Computed values

FeCuB<sub>2</sub> (space group #44) by PBEsol → atomic volume 8.9 Å³/atom
Y2C3N6 (space group C2/m) by PET-OMat-S (machine-learned potential) → atomic volume 13.0 Å³/atom